DFT results

According to r²SCAN+rVV10, monoclinic C4H9N3O2 [#14] has a calculated electronic band gap of 5.2 eV.
According to HSE06+D3, tetragonal Ga2BiSb [#122] has a calculated electronic band gap of 0.0 eV.
At the DFT (r2SCAN) level, Li2MgHf6Zr3N12 [P-3m1] shows a calculated electronic band gap of 0.0 eV.
At the HSE06+D3 level, orthorhombic polonium dioxide [#61] shows a calculated electronic band gap of 3.5 eV.
According to DFT (r2SCAN), tetragonal ScZr5Zn4 [#123] has a calculated electronic band gap of 0.0 eV.
According to DFT-LDA, cubic Sr3GeO5 [#215] has a calculated electronic band gap of 2.3 eV.
According to optB88-vdW, hexagonal ScV2B6 [#191] (P6/mmm site ordering, fraction of unlike pairs = 50%) has a calculated electronic band gap of 0.0 eV.
According to hybrid DFT (HSE06), rhombohedral PbGe(BO3)2 [#148] has a calculated electronic band gap of 5.4 eV.
At the hybrid DFT (HSE06) level, a random alloy of GdTi0.75Ga0.25O3 [Pnma] shows a calculated electronic band gap of 2.2 eV.
According to hybrid DFT (HSE06), monoclinic GeSi2C3 [#8] has a calculated electronic band gap of 1.1 eV.
According to hybrid DFT (HSE06), trigonal InGaWO6 [#163] (uniaxial [0001] strain of -0.5%) has a calculated electronic band gap of 4.1 eV.
At the hybrid DFT (HSE06) level, monoclinic ordered HgS0.5Se0.25Te0.25 [#12] (lattice parameters set to Pb4S2SeTe values) (remark: doubtful: a control may not isolate what it is meant to, or may not be quite as described) shows a calculated electronic band gap of 0.0 eV.